Computed values

Ti4MoC2N3 (space group No. 194)
functional: r²SCAN
total moment μ_tot: 0.00 μB per formula unit

La2Fe17 (space group No. 166)
functional: HSE
total moment μ_tot: 44.79 μB per formula unit

Fe2WO6 (space group No. 136)
functional: r²SCAN+U
total moment μ_tot: 0.00 μB per formula unit

Mn2CuAs2O8 (space group No. 2)
functional: GGA-PBEsol
remark: other calculations of this phase find no net moment
total moment μ_tot: 9.00 μB per formula unit

Ga2V4O9 (space group No. 165)
functional: r²SCAN
total moment μ_tot: 0.00 μB per formula unit

Ti2MnCu (space group No. 129)
functional: r²SCAN
total moment μ_tot: 0.00 μB per formula unit

ScTiO3 (space group R3c)
functional: r²SCAN
total moment μ_tot: 1.0 μB per formula unit

TaNbTe4 (space group P1)
functional: r²SCAN+rVV10
total moment μ_tot: 0.00 μB per formula unit

NiPt (space group No. 38)
functional: optPBE-vdW
remark: another spin order may be lower
total moment μ_tot: 1.07 μB per formula unit

ZrTi2VO8 (space group No. 8)
functional: r²SCAN+rVV10
remark: another spin order may be lower
total moment μ_tot: 1.00 μB per formula unit

KMoO3 (space group No. 221)
functional: r²SCAN
remark: the magnetic order is undecided
total moment μ_tot: 0.14 μB per formula unit

Ti3N4 (space group No. 221)
functional: r²SCAN+rVV10
total moment μ_tot: 0.76 μB per formula unit